DFT results

Task: estimate the HSE06 with spin-orbit coupling where it matters, at 300 K result for Ge2SeCl2 (space group R3m).
Answer: m*_DOS,e (HSE06) 0.44 m_e